| compound | space group | system | method | remark | result |
|---|---|---|---|---|---|
| KErO$_{2}$ | #166 | K antisite on the Er site | r2SCAN with HSE06 band edges | further charges may be stable | luminescence band width at 300 K for capture of an electron by the defect with charge -1 0.61 eV |
| scheelite-type potassium tetraoxotechnetate(VII) | #88 | H interstitial | r2SCAN with HSE06 band edges | - | free-to-bound emission linewidth at 300 K (hole capture in charge state 0) 0.64 eV |
| YMgAlSe4 | Imma | V on Mg's site | r2SCAN+rVV10 with HSE06 band edges | further charges may be stable | free-to-bound emission linewidth at 300 K (hole capture in charge state 0) 0.31 eV |
| Ga$_{5}$P$_{3}$Se$_{3}$ | #25 | P vacancy defect, site 1c at 0.5 0 0.75 | r2SCAN with HSE06 band edges | further charges may be stable | luminescence band width at 300 K for capture of an electron by the defect with charge 0 0.33 eV |
| kesterite Ag$_{2}$ZnSnTe$_{4}$ | - | Sb replacing Sn | r2SCAN+rVV10 with HSE06 band edges | - | luminescence band width at 300 K for capture of an electron by the defect with charge +1 0.20 eV |
| Al2Si2O7 | C2/c | Al vacancy | r2SCAN with HSE06 band edges | - | luminescence band width at 300 K for capture of an electron by the defect with charge -2 0.90 eV |
| zinc-blende ZnS | - | S antisite on the Zn site | DD-RSH-CAM | - | free-to-bound emission linewidth at 300 K (hole capture in charge state -1) 0.65 eV |
| TaRuAs | #216 | C replacing As | r2SCAN with HSE06 band edges | further charges may be stable | luminescence band width at 300 K for capture of an electron by the defect with charge 0 0.30 eV |
| SrCa$_{2}$Se$_{3}$ | #164 | Se self-interstitial | r2SCAN+rVV10 with HSE06 band edges | - | luminescence band width at 300 K for capture of an electron by the defect with charge +1 0.38 eV |
| ilmenite magnesium titanium trioxide | - | Al replacing Ti | r2SCAN with HSE06 band edges | - | luminescence band width at 300 K for capture of an electron by the defect with charge 0 0.71 eV |
| B3 magnesium monosulfide | - | Pr replacing Mg | r2SCAN with HSE06 band edges | further charges may be stable | free-to-bound emission linewidth at 300 K (hole capture in charge state 0) 0.43 eV |
| distorted perovskite calcium hafnium sulfide | - | Ca antisite on the Hf site | r2SCAN with HSE06 band edges | further charges may be stable | luminescence band width at 300 K for capture of an electron by the defect with charge -1 0.47 eV |
| ordered ZnGe$_{0.5}$Si$_{0.5}$P$_{2}$ | #82 | O replacing P | r2SCAN with HSE06 band edges | - | free-to-bound emission linewidth at 300 K (hole capture in charge state -1) 0.35 eV |
| Sr$_{3}$ScP$_{3}$ | #14 | Sc antisite on the Sr site, site 4e at 0.31 0.74 0.79 | r2SCAN+rVV10 with HSE06 band edges | further charges may be stable | free-to-bound emission linewidth at 300 K (hole capture in charge state 0) 0.27 eV |
| Na2Ta4O11 | R-3c | O vacancy, site 36f at 0.03 0.28 0.53 | r2SCAN with HSE06 band edges | further charges may be stable | free-to-bound emission linewidth at 300 K (hole capture in charge state +1) 0.66 eV |
| SrNb2O6 | P21/c | Cl on O's site, site 4e at 0.25 0.14 0.37 | r2SCAN with HSE06 band edges | further charges may be stable | free-to-bound emission linewidth at 300 K (hole capture in charge state 0) 0.51 eV |